Simulation summary

Cs2 Mo4 O13 [No. 173] / r2SCAN+U / magnetic moment per formula unit 0.00 μB
Cl6 Fe1 Mg1 [No. 148] / BLYP (remark: another spin order may be lower) / magnetic moment per formula unit 4.00 μB
Li1 Mn1 O2 Rb1 [No. 12] / PBE+U / magnetic moment per formula unit 0.00 μB
Ba1 Be2 La4 O10 Sr1 [No. 4] / DFT (r2SCAN) / magnetic moment per formula unit 0.00 μB
B1 Be2 N4 P1 [No. 7] / DFT (r2SCAN) / magnetic moment per formula unit 0.00 μB
CsVF4 [P-62m] / DFT (PBE) (remark: another spin order may be lower) / magnetic moment per formula unit 2.00 μB
Cr1 S2 Zr1 [No. 25] / DFT (PBE) (remark: not the ground state) / magnetic moment per formula unit 2.19 μB
Co2 La2 O5 [No. 15] / hybrid DFT (HSE06) (remark: another spin order may be lower) / magnetic moment per formula unit 4.00 μB
La3 Sb1 Si3 [No. 12] / DFT (r2SCAN) (remark: the magnetic order is undecided) / magnetic moment per formula unit 0.29 μB
Ir1 La5 Pb3 [No. 193] / DFT (PBE) / magnetic moment per formula unit 0.00 μB
NiPt [P-6m2] / AM05 / magnetic moment per formula unit 1.06 μB
Mn1 Se8 V3 [No. 164] / r2SCAN+rVV10 (remark: another spin order may be lower) / magnetic moment per formula unit 6.36 μB
pyrochlore Bi2Ru2O7 / DFT (r2SCAN) / magnetic moment per formula unit 0.00 μB
Au1 Fe4 Ta1 [No. 216] / TM / magnetic moment per formula unit 6.39 μB
La1 N2 O1 Ta1 [No. 46] / r2SCAN+D4 / magnetic moment per formula unit 0.00 μB
As1 B31 N32 [No. 44] / HSE06+D3 / magnetic moment per formula unit 0.00 μB
Ba4Cr2WMoO12 [R-3m] / r2SCAN+U / magnetic moment per formula unit 0.00 μB
TiTa2 [P-3m1] / r2SCAN+rVV10 / magnetic moment per formula unit 0.00 μB
Fe1 Li1 Mg1 O3 [No. 44] / r2SCAN+U / magnetic moment per formula unit 0.00 μB
SrNi2F8 [C2] / r2SCAN+U / magnetic moment per formula unit 2.00 μB
As23 Ir8 S1 [No. 6] / DFT (r2SCAN) / magnetic moment per formula unit 0.00 μB
Bi2 Co1 Ni1 O6 [No. 99] / DFT (PBEsol) (remark: another spin order may be lower) / magnetic moment per formula unit 1.42 μB
La5 Sb1 Si2 [No. 140] / DFT (r2SCAN) / magnetic moment per formula unit 2.04 μB
Ag1 In14 S16 Sb1 Se16 Sr8 [No. 6] / HSEsol / magnetic moment per formula unit 0.00 μB
Ba3In2P4 [C2/c] / HSEsol / magnetic moment per formula unit 0.00 μB
Cr4 O9 Sb2 [No. 55] / DFT (r2SCAN) (remark: another spin order may be lower) / magnetic moment per formula unit 12.0 μB
rock salt CrN / DFT (PBE) (remark: not the ground state) / magnetic moment per formula unit 2.50 μB
La1 Ni4 Si1 [No. 65] / DFT (r2SCAN) / magnetic moment per formula unit 0.00 μB
O8 P1 Ta1 Y2 [No. 119] / DFT (r2SCAN) / magnetic moment per formula unit 0.00 μB
RbCaAs [Pnma] / r2SCAN+rVV10 / magnetic moment per formula unit 0.00 μB
Ga1 N1 Sr1 [No. 129] / DFT (r2SCAN) / magnetic moment per formula unit 0.00 μB
C20 Ge1 Si19 [No. 6] / r2SCAN+rVV10 / magnetic moment per formula unit 0.00 μB